First-principles data

compound, symmetry, functional, result
TiO2 (titanium dioxide), #137, LDA, volume of the conventional unit cell (Z = 2) 56.02 Å³
zincblende gallium arsenide, -, bond-order (force field), volume of the conventional unit cell (8 atoms) 181.7 Å³; volume per atom 22.71 Å³
ClH2NNa2, #6, GGA-PBE, unit cell volume 84.61 Å³; number of atoms in the cell 6
F18H3LiNa2Ti3, #1, r²SCAN, volume of the unit cell (Z = 1) 359.1 Å³; volume per atom 13.30 Å³
CuZnAlSe3, Cm, r²SCAN, cell volume (Z = 4) 531.0 Å³
O3PtSr, #182, r²SCAN+D3(BJ), cell volume V 152.5 Å³; number of atoms in the cell 10
Cs2NbS4Tl, #12, r²SCAN+rVV10, cell volume V 1069 Å³; number of formula units Z 4
NbRu4Ge3, I4/mmm, GGA-PBEsol, unit cell volume 224.2 Å³; number of formula units Z 2; volume per atom 14.01 Å³
Ba2Cl6Zn, #7, r²SCAN+rVV10, unit cell volume (18 atoms) 483.1 Å³
zircon-type scandium arsenate, #141, r²SCAN, unit-cell volume (Z = 4) 279.4 Å³
B2 HfNi, -, PET-OMat-S (machine-learned potential), volume of the conventional unit cell 31.99 Å³; number of formula units Z 1
Ga3PtRh2, #164, r²SCAN, volume of the conventional unit cell (12 atoms) 167.8 Å³